Calculated properties

At the r2SCAN with spin–orbit coupling level, holes in monoclinic palladous bromide (PdBr2) in C2/c (remark: The undoped crystal's own electrons and holes change the coefficient by 10 μV/K or more up to 10¹⁸ per cm³ at 600 K and up to 10¹⁹ at 900 K, and the second set's often at heavier doping and lower temperature too. Those values, of which some even have their sign reversed, hang on the gap, and on giving electrons and holes the same relaxation time. r2SCAN usually makes a gap too narrow. HSE06 gives these bands a gap of 1.84 eV) shows a Seebeck coefficient at room temperature and a carrier concentration of 1e+18 cm⁻³ of 582 uV/K, a Seebeck coefficient at room temperature and a carrier concentration of 1e+19 cm⁻³ of 385 uV/K, a Seebeck coefficient at room temperature and a carrier concentration of 1e+20 cm⁻³ of 202 uV/K and a Seebeck coefficient at room temperature and a carrier concentration of 1e+21 cm⁻³ of 92 uV/K.
At the r2SCAN+U level, the (2 1 0) surface of orthorhombic MnFeO(BO3) in Pnma (top layer 3 O, then O) shows a μ_loc (topmost O atoms) of 0.15 μ_B, a μ_loc (topmost Mn atoms) of 4.08 μ_B and a μ_loc (topmost Fe atoms) of 3.86 μ_B.
According to r²SCAN, Mg2Ir5InSi2 in P4/mbm has a mean Bader charge on magnesium atoms of 1.68 e, a mean Bader charge on iridium atoms of -1.42 e, a mean Bader charge on indium atoms of 0.75 e and a mean Bader charge on silicon atoms of 1.50 e.
According to vdW-DF-C09, rhombohedral PtCuF6 in R-3 (at 4 GPa) (remark: doubtful: the cells may be in different spin or electronic states, so their differences needn't come from the stated change) has a density of states N(E) averaged over approximately E_F ± 0.2 eV of 0.649 states/eV per atom.
According to r2SCAN+rVV10, the Tl(10-10)–ML antimonene interface has an energy per unit area to separate the interface into unrelaxed slabs of 0.445 J/m², an interlayer distance of 2.77 angstrom, a contact work function of 3.67 eV and a ΔE_vac on adding the sheet of 0.359 eV.
At the r2SCAN+rVV10 level, orthorhombic LaMnInSe3 in Pnma shows an electron effective mass m_n* (density of states) of 2.7 m_e, a 300 K effective density of conduction-band states N_C of 1.1e+20 per cm³, an energy difference from the first conduction band to the next with the same spin of 0.00 eV, a hole mass of 1.3 m_e, a hole DOS mass m_dh of 1.1 m_e and an effective density of states in the valence band at room temperature of 2.9e+19 per cm³.
At the r²SCAN level, beta-manganous sulfide in F-43m shows a fraction of the positive contribution to thermal expansion canceled by modes with negative Grüneisen parameters at room temperature (r2SCAN) of 69 % and a r2SCAN full-QHA average linear CTE at room temperature of 2.6 ×10⁻⁶ K⁻¹.
According to r2SCAN with spin–orbit coupling, electrons in trigonal SrMgCr2O8 in P-3m1 (remark: The electrons are so heavy that they may hop rather than move in bands, which the calculation assumes) has a Seebeck coefficient at room temperature and a carrier concentration of 1e+18 cm⁻³ of -792 uV/K, a Seebeck coefficient at room temperature and a carrier concentration of 1e+19 cm⁻³ of -594 uV/K, a Seebeck coefficient at room temperature and a carrier concentration of 1e+20 cm⁻³ of -396 uV/K and a Seebeck coefficient at room temperature and a carrier concentration of 1e+21 cm⁻³ of -197 uV/K.
At the r²SCAN level, orthorhombic Mg5CrRh6 (1 0 1) in Immm (top layer a half-occupied layer of Rh, then 2 Mg, 2 Rh and MgCr) shows a mean in-plane tensile surface stress of 1.3 N/m.
At the r2SCAN+U level, tetragonal TaMo2O6 in P42nm shows a volumetric elastic modulus of 237 GPa.
At the r2SCAN+rVV10 with HSE06 band edges level, In4Te3(010) on PbSe(100) shows a valence band offset of In4Te3 with respect to PbSe of 0.242 eV.
According to r2SCAN+rVV10, tetragonal TiSeF8 in I-4 has a formation energy per atom of -2.75 eV/atom.
At the r2SCAN with spin–orbit coupling level, holes in stannite Cu2BeSnS4 (remark: The undoped crystal's own electrons and holes change the coefficient by 10 μV/K or more up to 10¹⁹ per cm³ at 600 K and up to 10²⁰ at 900 K, and the second set's often at heavier doping and lower temperature too. Those values, of which some even have their sign reversed, hang on the gap, and on giving electrons and holes the same relaxation time. r2SCAN usually makes a gap too narrow. HSE06 gives these bands a gap of 1.16 eV) shows a Seebeck coefficient at room temperature and a carrier concentration of 1e+18 cm⁻³ of 540 uV/K, a Seebeck coefficient at room temperature and a carrier concentration of 1e+19 cm⁻³ of 346 uV/K, a Seebeck coefficient at room temperature and a carrier concentration of 1e+20 cm⁻³ of 166 uV/K and a Seebeck coefficient at room temperature and a carrier concentration of 1e+21 cm⁻³ of 60 uV/K.
At the r²SCAN level, monoclinic Ti4Rh2Pd3 in C2/m shows a magnetization M of 0.17 μ_B/atom.
According to r²SCAN, Ga2(SeO4)3 in R-3 has a specific heat capacity at constant volume c_V (T = 298 K) of 0.532 J/g·K.
At the r²SCAN level, orthorhombic BeSnAsP in I212121 (at 600 K) shows a median mean free path of heat carriers of 140 nm, a median speed of heat-carrying phonons of 2.7 km/s and a median heat-carrier lifetime of 48 ps.